Computed values

glassy Si23.6Al16.4O36.6N23.4
functional: HSE
remark: a learned potential made the glass
calculated E_gap (incl. tail states): 4.212 eV

amorphous Si95Ti5 oxynitride with 12% N
functional: r²SCAN
remark: a learned potential made the glass
calculated E_gap (incl. tail states): 2.762 eV

amorphous Si68Al26Sc6 oxynitride with 35% N
functional: HSE
remark: a learned potential made the glass
calculated E_gap (incl. tail states): 4.137 eV

glassy silicon strontium aluminum oxide (Si0.44Sr0.44Al0.12O1.5)
functional: HSE
remark: a learned potential made the glass
calculated E_gap (incl. tail states): 5.237 eV

glassy aluminum tantalum silicon strontium oxide (Al0.5Ta0.33Si0.1Sr0.07O1.845)
functional: HSE
remark: a learned potential made the glass
calculated E_gap (incl. tail states): 4.929 eV